{"compound": "CoAl3", "space_group": "R-3m", "method": "MACE-MPA-0 (machine-learned potential)", "unit cell volume (hexagonal axes, Z = 3) [Å³]": 170.0}
{"compound": "TaV3Pt4", "space_group": "Pmm2", "method": "DFT (PBEsol)", "unit cell volume (8 atoms) [Å³]": 118.0, "volume per atom [Å³]": 14.75}
{"compound": "Zn3SnSeTe3", "space_group": "P4/mmm", "method": "DFT (PBEsol)", "unit cell volume [Å³]": 191.7, "number of atoms in the cell": 8}
{"compound": "HfTaGe", "space_group": "P4/nmm", "method": "DFT (r2SCAN)", "unit cell volume (Z = 2) [Å³]": 109.1}
{"compound": "Co2In2GeO8", "space_group": "C2/m", "method": "DFT (r2SCAN)", "unit cell volume [Å³]": 274.3, "number of atoms in the cell": 26, "volume per atom [Å³]": 10.55}
{"compound": "ScPd2Pb", "space_group": "Fm-3m", "method": "DFT (r2SCAN)", "unit cell volume (Z = 4) [Å³]": 292.5}
{"compound": "Sr2TiSnO6", "space_group": "I4/m", "method": "DFT (PBE)", "unit cell volume [Å³]": 258.5, "number of atoms in the cell": 20}
{"compound": "CsLaAs", "space_group": "Imm2", "method": "PET-OMat-S (machine-learned potential)", "unit cell volume [Å³]": 443.7, "number of formula units Z": 4}